epsilon-Ag3Sn (Pmmn) / HSE06 / cell volume (8 atoms) 152.6 Å³
BIr4Yb (P6/mmm, no. 191) / r2SCAN / cell volume (Z = 2) 183.7 Å³ / volume per atom 15.31 Å³
ferric hydroxide (Fe(OH)3) (Cc, no. 9) / r2SCAN+U+rVV10 / cell volume (Z = 4) 207.2 Å³
Ruddlesden-Popper barium orthostannate / r2SCAN / cell volume (14 atoms) 230.6 Å³
Ge9Si7 (P3m1, no. 156) / r2SCAN+SOC / cell volume 344.0 Å³ / number of formula units Z 1 / volume per atom 21.50 Å³
MgSc2HfO6 (R3) / PBEsol / cell volume (hexagonal axes, 30 atoms) 344.3 Å³
BiNaSe2 (P4/mmm, no. 123) / PBEsol / cell volume (Z = 1) 101.3 Å³ / volume per atom 25.33 Å³
In2O4Th (P4/mmm, no. 123) / r2SCAN / cell volume (Z = 1) 118.1 Å³
GeTa (Fm-3m, no. 225) / r2SCAN / cell volume 142.9 Å³ / number of formula units Z 4
Rb2ZrCl4Br2 (I4/m) / r2SCAN / cell volume (Z = 2) 571.8 Å³
NbW3CN3 (Pmm2) / r2SCAN / cell volume 83.07 Å³ / number of formula units Z 1
yttrium dicarbide (YC2) (C2/m, no. 12) / r2SCAN+SOC / cell volume 158.5 Å³ / number of formula units Z 4
pyrite-type magnesium peroxide / r2SCAN / cell volume (12 atoms) 112.9 Å³ / volume per atom 9.410 Å³
MnTe2Ti (P-6m2, no. 187) / r2SCAN / cell volume (4 atoms) 94.36 Å³
iron monosilicide (FeSi) (P21/c, no. 14) / r2SCAN / cell volume (Z = 4) 87.60 Å³
CoH3 (R-3c, no. 167) / PBE / cell volume (hexagonal axes, Z = 6) 132.1 Å³